Calculated properties

When the (100) facet of Au$_4$Ge$_3$P$_5$ [No. 7] is calculated with RPBE, the RPBE-calculated hydrogen adsorption energy ΔE_H* is -0.32 eV, the RPBE-calculated chlorine adsorption energy ΔE_Cl* is -0.99 eV and the ΔE_H* − ΔE_Cl* (RPBE) is 0.67 eV.
When the (010) facet of CaGe [No. 63] (slab: large) is calculated with RPBE, the RPBE-calculated hydrogen adsorption energy ΔE_H* is 0.07 eV.